First-principles data

Ca2La2IrRu3Sn4 [Fmm2] | r2SCAN | unit cell volume (Z = 4) 1172 Å³